Calculated properties

When Ti2NbB4 (space group Immm, orthorhombic) is calculated with DFT-LDA, the volume of the conventional unit cell is 133.5 Å³ and the number of atoms in the cell is 14.

When CaAg3HfTa3O12 (space group R3c, rhombohedral) is calculated with r2SCAN meta-GGA, the unit cell volume (hexagonal axes) is 1480 Å³ and the number of atoms in the cell is 120.

We ran PBEsol+D3 on ordered Mg0.5Zn0.5Br2 (space group P2/m, monoclinic) and found that its unit cell volume is 148.0 Å³, its number of atoms in the cell is 6 and its volume per atom is 24.67 Å³.

We ran r2SCAN meta-GGA on Zn3SeTe2 (space group Pmm2) and found that its unit cell volume (12 atoms) is 318.6 Å³.

When MgGe2F6 (space group P21/c, monoclinic) is calculated with r2SCAN meta-GGA, the conventional cell volume (Z = 2) is 331.2 Å³.

When BaZnGeSi2 (space group I-4m2) is calculated with PET-MAD-S 1.6 (machine-learned potential), the volume of the conventional unit cell is 210.3 Å³ and the number of formula units Z is 2.

When I2Br (space group C2) is calculated with rVV10, the unit cell volume is 473.1 Å³ and the number of atoms in the cell is 12.

When ZnPb2HgS4 (space group P-42m, tetragonal) is calculated with r2SCAN meta-GGA, the volume of the conventional unit cell is 227.6 Å³, the number of formula units Z is 1 and the volume per atom is 28.45 Å³.

When In4Nb7Mo5O24 (space group P21/m, monoclinic) is calculated with r2SCAN meta-GGA, the unit cell volume (80 atoms) is 1205 Å³.

When PtAg4 (space group R-3m) is calculated with r2SCAN meta-GGA, the volume of the conventional unit cell (hexagonal axes, Z = 3) is 250.1 Å³ and the volume per atom is 16.67 Å³.

When Si7C5 (space group P31m, trigonal) is calculated with Tersoff (force field), the unit cell volume is 138.5 Å³, the number of formula units Z is 1 and the volume per atom is 11.54 Å³.

We ran r2SCAN meta-GGA on brownmillerite barium indate and found that its conventional cell volume is 615.0 Å³, its number of atoms in the cell is 36 and its volume per atom is 17.08 Å³.

We ran DFT (PBE) on TaC (tantalum carbide) (space group P3m1, trigonal) and found that its unit cell volume is 140.8 Å³ and its number of atoms in the cell is 10.

We ran HSE06 hybrid DFT on B3GaAlSb5 (space group R3m, rhombohedral) and found that its unit cell volume (hexagonal axes) is 662.5 Å³, its number of formula units Z is 3 and its volume per atom is 22.08 Å³.

When TlCu2MnCl8 (space group P-1, triclinic) is calculated with r2SCAN+U+rVV10, the cell volume (Z = 1) is 287.4 Å³.

We ran DFT (PBEsol) on V3Mo (space group Fm-3m, cubic) and found that its unit-cell volume is 215.9 Å³ and its number of formula units Z is 4.

We ran r2SCAN meta-GGA on Pt5HgZn4 (space group P4/m) and found that its cell volume is 149.2 Å³ and its number of formula units Z is 1.

When Y4Hf3ZrSb4 (space group C2/m) is calculated with HSE06 hybrid DFT, the volume of the unit cell is 600.0 Å³, the number of formula units Z is 2 and the volume per atom is 25.00 Å³.

We ran r2SCAN+SOC on ScPt2Pd (space group P4/mmm, tetragonal) and found that its unit cell volume (4 atoms) is 62.76 Å³.

We ran rev-vdW-DF2 on Mo3TaS7Te (space group Pm, monoclinic) and found that its unit-cell volume (Z = 1) is 229.6 Å³ and its volume per atom is 19.13 Å³.

We ran DFT (PBEsol) on NaBiSTe (space group R3m, rhombohedral) and found that its unit cell volume (hexagonal axes) is 330.6 Å³ and its number of atoms in the cell is 12.

We ran r2SCAN meta-GGA on LaMn6Ge6 (space group Cmmm, orthorhombic) and found that its volume of the conventional unit cell (Z = 2) is 431.9 Å³ and its volume per atom is 16.61 Å³.

When Ir2Pt (space group I4/mmm) is calculated with r2SCAN meta-GGA, the volume of the unit cell is 87.55 Å³ and the number of atoms in the cell is 6.

When ordered CaSn2Se0.5S2.5 (space group Cmmm, orthorhombic) is calculated with HISS, the unit cell volume (24 atoms) is 590.4 Å³.

We ran rSCAN on FeGaGe (space group F-43m, cubic) (remark: doubtful: a missing or small moment may come from starting with too little spin, or none) and found that its volume of the unit cell is 176.7 Å³ and its number of atoms in the cell is 12.

When CaLaAsS (space group R3m, rhombohedral) is calculated with r2SCAN+D3(BJ), the cell volume (hexagonal axes, Z = 3) is 317.3 Å³.

When Rb2FeF6 (space group I4/mmm) is calculated with DFT (PBE), the conventional cell volume is 327.6 Å³ and the number of atoms in the cell is 18.

We ran r2SCAN meta-GGA on W2Al (space group P42/mnm, tetragonal) and found that its unit cell volume is 454.8 Å³ and its number of formula units Z is 10.

We ran PET-OMat-S (machine-learned potential) on NaMnAsO4 (space group Pnma, orthorhombic) (remark: not the ground state) and found that its unit cell volume is 374.7 Å³, its number of formula units Z is 4 and its volume per atom is 13.38 Å³.

When SrCuSb2 (space group P4/nmm, tetragonal) is calculated with r2SCAN meta-GGA, the volume of the conventional unit cell is 211.4 Å³, the number of atoms in the cell is 8 and the volume per atom is 26.43 Å³.

We ran r2SCAN meta-GGA on Na2Cu7S8 (space group R-3m, rhombohedral) and found that its volume of the unit cell (hexagonal axes) is 865.5 Å³, its number of atoms in the cell is 51 and its volume per atom is 16.97 Å³.

When SrPbFe2O6 (space group Fm-3m, cubic) is calculated with r2SCAN+rVV10, the volume of the unit cell is 450.8 Å³ and the number of atoms in the cell is 40.